Computed values

## 8H-SiC [P6$_{3}$mc], point defect Al$_{Si}$, Wyck. 2b, frac. coords. 1/3 2/3 0.75
HSE06 results
remark: further charges may be stable
(0/-) charge transition level above the VBM: 0.44 eV
(0/-) charge transition level below the CBM: 2.22 eV
experiment: SiC (6H, P63mc): defect level above the valence band = 200 meV (for Al, acceptor); SiC (phase not stated): defect level above the valence band = 200 meV (for Al, acceptor, approximate, same for all polytypes)

## tetragonal RhCuCaF$_{6}$ [P4$_{2}$nm]
HSE06 results
ε$_{∞}$: 3.89
refraction index: 1.97
birefringence Δn: 0.101
sub-bandgap reflectance: 0.107
electronic polarisability: 14.1 Å³ per formula unit

## LiNbOsSi [F-43m]
LDA results
longitudinal sound velocity v$_{l}$ (polycrystalline): 5.979 km/s
shear sound speed (polycrystalline): 3.184 km/s
θ$_{D}$^el: 444.3 K

## Ga5P3Sb2 [R3m], +3% biaxial strain in the (11-20) plane
r2SCAN results
lowest zone-center optical phonon frequency (negative if imaginary): 41.64 cm-1

## monoclinic Y$_{2}$LaN$_{3}$ [C2/m]
r2SCAN results
elastic stiffness constant C$_{11}$: 287 GPa
elastic stiffness constant C$_{12}$: 86.2 GPa
elastic stiffness constant C$_{13}$: 84.1 GPa
elastic stiffness constant C$_{22}$: 283 GPa
elastic stiffness constant C$_{23}$: 84.1 GPa
elastic stiffness constant C$_{33}$: 298 GPa

## tetragonal PdScY$_{2}$ [P4/mmm]
r2SCAN results
elastic stiffness constant C$_{11}$: 118 GPa
elastic stiffness constant C$_{12}$: 36.6 GPa
elastic stiffness constant C$_{13}$: 45.5 GPa
elastic stiffness constant C$_{33}$: 74.5 GPa
elastic stiffness constant C$_{44}$: 34.4 GPa
elastic stiffness constant C$_{66}$: 29.9 GPa

## monoclinic AlZn$_{3}$ [C2/m], under biaxial strain of +2% in the (010) plane
r2SCAN results
lowest zone-center optical phonon frequency (negative if imaginary): 80.53 cm-1

## hexagonal V$_{3}$Ta$_{2}$Si [P6$_{3}$/mmc]
r2SCAN results
TCR at room temperature: 0.38 % per K
volume resistivity at 77 K: 9.9 uOhm cm
electrical resistivity ρ at room temperature of a 8 nm wire oriented along the most favourable of the three axes: 59 uOhm cm
electronic mean free path λ at room temperature weighted by contribution to the current: 2.0 nm
τ$_{Drude}$ (300 K): 5.6 fs
electronic thermal conductivity from the Wiedemann–Franz law at room temperature: 9.9 W/m·K

## rhombohedral CrAlSc$_{2}$O$_{6}$ [R3]
r²SCAN+U and HSE06 results
static k value: 14

## trigonal Ta$_{2}$PbO$_{6}$ [P-31m]
HSE06 results
calculated minimum direct energy gap: 4.42 eV

## BaPdF4 [I4/mcm]
r²SCAN+rVV10 results
total magnetic moment per atom: 0.0 μB per atom

## tetragonal Al$_{2}$SbP [I-42d]
HSE06+D3 results
HSE06 maximum zone-center phonon frequency without the non-analytical term correction: 449 cm-1
HSE06-calculated ratio of the strongest infrared line's strength to the summed strength of all lines: 38 %
IR intensity of the strongest mode (HSE06): 607 km/mol per formula unit
HSE06 total integrated infrared absorption intensity per unit volume: 16.82 km/mol per Å³
strongest IR-active phonon frequency from the HSE06 hybrid functional: 442 cm-1

## cubic ordered Hg$_{0.25}$Cd$_{0.75}$Se [P-43m], point defect Se$_{Hg}$
HSE06 results
(2+/+) charge transition level above the VBM: 0.19 eV
(2+/+) charge transition level below the CBM: 0.88 eV
(+/0) charge transition level above the VBM: 0.39 eV
(+/0) charge transition level below the CBM: 0.67 eV

## amorphous As50Ge20Se30
r²SCAN+rVV10 results
remark: a learned potential made the glass
density d: 4.68 g/cm^3

## hexagonal Hf$_{5}$Si$_{3}$(0001) on AlB2-type YSi$_{2}$(11-20)
r²SCAN+rVV10 results
work of separation: 2.99 J/m^2
shortest film–substrate distance: 2.38 Å
work function of the film minus that of the substrate: -0.60 eV

## zinc-blende GaP [F-43m], Ga on P's site
HSE06 results
(2+/+) charge transition level above the VBM: 0.20 eV
(2+/+) charge transition level below the CBM: 2.07 eV
(+/0) charge transition level above the VBM: 0.53 eV
(+/0) charge transition level below the CBM: 1.73 eV
(0/-) charge transition level above the VBM: 0.94 eV
(0/-) charge transition level below the CBM: 1.32 eV